First-principles data

amorphous Ta63Hf27Ba10 oxide was studied in r²SCAN with HSE06's shift (remark: a learned potential made the glass), where its calculated optical band gap (Tauc) equals 4.921 eV and its n (λ = 633 nm) equals 2.050.
Within r²SCAN with HSE06's shift, amorphous Si78Zr22 oxynitride with 18% N (remark: a learned potential made the glass) is found to have a calculated optical band gap (Tauc) of 4.448 eV and a n (λ = 633 nm) of 1.704.